Computed values

According to r2SCAN+rVV10, Sr2Au2Hg (P4/mbm) has a unit cell volume of 273.2 Å³ and a number of atoms in the cell of 10.

At the PET-OMat-S (machine-learned potential) level, Ti2Sn (P-62m) shows a conventional cell volume of 113.1 Å³ and a number of atoms in the cell of 6.

According to r2SCAN meta-GGA, K2ZnPt2O6 (C2/m) has a volume of the unit cell (Z = 2) of 304.7 Å³.

At the Stillinger-Weber (force field) level, Zn6Se3TeS2 (P2) (remark: doubtful: it relaxed to a cell whose proportions differ from the given one's by over 8%) shows a cell volume V (12 atoms) of 257.0 Å³ and a volume per atom of 21.41 Å³.

At the rVV10 level, BiSb3S3 (R-3m) shows a unit cell volume (hexagonal axes) of 1176 Å³ and a number of formula units Z of 6.

At the PET-OMat-S (machine-learned potential) level, MnCo2In (Fm-3m) shows a unit cell volume (16 atoms) of 212.7 Å³ and a volume per atom of 13.30 Å³.

At the rev-vdW-DF2 level, InNbO4 (P2/c) shows a cell volume of 148.9 Å³, a number of formula units Z of 2 and a volume per atom of 12.41 Å³.

According to DFT (PBE), RuAl2 (I4/mmm) has a conventional cell volume (Z = 2) of 84.57 Å³ and a volume per atom of 14.10 Å³.

At the r2SCAN meta-GGA level, Al5N2PSbAs (Cm) (remark: doubtful: it relaxed to a cell whose proportions differ from the given one's by over 8%) shows a unit cell volume of 341.8 Å³ and a number of formula units Z of 2.

At the r2SCAN+rVV10 level, Sc8C5 (R-3m) shows a unit cell volume (hexagonal axes, Z = 3) of 629.5 Å³.

At the r2SCAN+rVV10 level, Hf2(CN2)N2 (P-3m1) shows a unit cell volume (7 atoms) of 85.26 Å³.

According to PET-OMat-S (machine-learned potential), Mn3PtPdNi (Pmm2) (remark: not the ground state) has a unit cell volume of 84.98 Å³, a number of formula units Z of 1 and a volume per atom of 14.16 Å³.